compound  system  theory  theoretical band gap [eV]  measured
B3 ZnO  uniaxial [001] strain of -2%  GW (G0W0@PBE)  1.77  unstrained ZnO (zinc blende, F-43m): band gap 3.27 eV